Task: estimate the DFT-PBEsol result for orthorhombic TiNbMoCu (Pmmm) (2/2 SL).
Answer: N(E) within ~0.4 eV of EF 0.861 states/eV per atom

Task: estimate the r²SCAN+U result for hexagonal Na3LaMn3O3(AsO4)3 (P6_3/m).
Answer: heat of formation -2.12 eV atom⁻¹

Task: estimate the DFT-r2SCAN result for SmMg2H7 (P41212).
Answer: no 2.390 and n (E ∥ c) 2.424

Q: What does DFT-r2SCAN give for orthorhombic MgTiAu2 (Pmmm)?
A: The Ti NQCC (absolute value) is 11.8 MHz and the highest Ti NQR frequency is 2.52 MHz.

Task: estimate the r²SCAN+U result for Sr2YCu2MnO7 (Ima2).
Answer: heat of formation -2.38 eV atom⁻¹

Q: What does DFT-HSE06 give for a defect pair of a missing Hf atom and an interstitial H atom in zircon-type hafnium silicate (remark: v_Hf–H_i(-5) may not be converged)?
A: The metastable (-4/-5) defect level above the top of the valence band is 4.85 eV and the metastable (-4/-5) defect level below the bottom of the conduction band is 2.39 eV.

Task: estimate the DFT-r2SCAN result for the (11-20) surface of PbSn2Se2Te (P3m1) (6.5 Å film).
Answer: CBM depth below vacuum 3.95 eV

Q: What does DFT-r2SCAN give for monoclinic Co5NiSi6 (C2/m)?
A: The theoretical band gap is 0.00 eV.

Q: What does DFT-r2SCAN give for tetragonal Ti9Ga2Al (P4/mmm)?
A: The C11 is 161 GPa, the C12 is 77.7 GPa, the C13 is 89.3 GPa, the C33 is 173 GPa, the C44 is 94.5 GPa and the C66 is 96.8 GPa.

Q: What does DFT-r2SCAN give for DyIr3B2 (P6/mmm)?
A: The mean atomic volume is 13.3 Å^3/atom.

Task: estimate the r²SCAN+rVV10 with HSE06 band edges result for P-4m2 AlGaAs2(100) [zincblende (110)] on P-4m2 InGaP2(100) [zincblende (110)] (remark: not checked against measurements).
Answer: valence band offset of AlGaAs2 with respect to InGaP2 0.13 eV and conduction band offset of AlGaAs2 with respect to InGaP2 0.10 eV

Task: estimate the HLE17 result for tetragonal RbKMg2As2 (P4mm).
Answer: theoretical band gap 1.88 eV

Q: What does GAM give for tetragonal Ti6Nb2PdPt3 (I4mm)?
A: The mean atomic volume is 16.5 Å^3/atom.

Task: estimate the r²SCAN+rVV10 result for Hg2NbF6 (P-31m).
Answer: ε′(633 nm) 2.2 and imaginary part of the dielectric function at 633 nm 0.13

Task: estimate the r²SCAN+rVV10 result for orthorhombic AuAlTe2 (Pccm).
Answer: electron mass parallel to the c-axis 0.27 mₑ, electron effective mass along [010] 0.30 mₑ and effective mass of electrons along the crystallographic a axis 0.58 mₑ

Q: What does DFT-r2SCAN give for monoclinic zinc dichromate (P2_1)?
A: The nearest-neighbour bond length d(Cr–O) is 1.56 Å and the nearest-neighbour bond length d(Zn–O) is 1.92 Å.

Q: What does DFT-HSE06 give for triclinic BaAu2SiTe3Se (P1) (-1.6% uniaxial deformation along [100])?
A: The theoretical Eg (direct) is 1.347 eV, the strain energy per atom is 0.684 meV atom⁻¹ and the axial stress under uniaxial loading (tensile positive) is -0.410 GPa.

Task: estimate the DFT-r2SCAN result for tetragonal SrCa2SnO (P4/mmm).
Answer: average Bader volume of Sr 19.0 Å^3, average Bader volume of Ca 15.0 Å^3, average Bader volume of Sn 54.6 Å^3 and average Bader volume of O 16.6 Å^3

Q: What does r²SCAN+rVV10 give for triclinic C26H16N6 (P-1)?
A: The convex hull distance ΔE_hull is 300 meV atom⁻¹, the cohesive energy per atom is 5.42 eV atom⁻¹ and the calculated density is 1.36 g/cc.

Task: estimate the r²SCAN + spin-orbit coupling result for trigonal Cs3Sr2CaBr9 (P-3m1).
Answer: spin splitting ΔEVB 0.00 meV, spin-splitting parameter α of the valence band 0.00 eV Å, spin-orbit-induced spin splitting in the conduction band 0.00 meV and CB spin-splitting coefficient α 0.00 eV Å

Q: What does DFT-HSE06 give for interstitial C in wurtzite ZnO (P63mc) (remark: further charges may be stable)?
A: The E_ZPL (hole capture, initial charge +1) is 1.75 eV and the E_rel (h⁺ capture at q = +1) is 1.49 eV.

Q: What does r²SCAN with HSE06 band edges give for a missing Li atom in α-pentalithium aluminate (Wyckoff position 8c at (0.14, 0.1, 0.39), growth conditions giving the defect its lowest formation energy) (remark: further charges may be stable)?
A: The formation energy with the Fermi level at midgap is 0.32 eV.

Q: What does DFT-r2SCAN give for tetragonal vanadium antimonate (I4_1md)?
A: The phonon contribution to the Helmholtz free energy (T = 50 K) is 75 meV atom⁻¹, the phonon contribution to the Helmholtz free energy (T = 100 K) is 74 meV atom⁻¹, the phonon contribution to the Helmholtz free energy (T = 200 K) is 68 meV atom⁻¹, the phonon contribution to the Helmholtz free energy (T = 298 K) is 56 meV atom⁻¹, the phonon contribution to the Helmholtz free energy (T = 600 K) is -17 meV atom⁻¹ and the phonon contribution to the Helmholtz free energy (T = 1000 K) is -168 meV atom⁻¹.

Task: estimate the MACE-MPA-0 (machine-learned potential) result for hexagonal ScZrNi4Ga2 (P-6m2).
Answer: heat of formation -0.59 eV atom⁻¹